Computed values

ScHf2N3 (P-3m1) by Ziman's formula (on r2SCAN's electron-phonon coupling, with PBEsol's spin-orbit correction) → rise of the phonon-limited resistivity with temperature at 300 K in r2SCAN, with any correction for spin-orbit coupling 0.436 % per K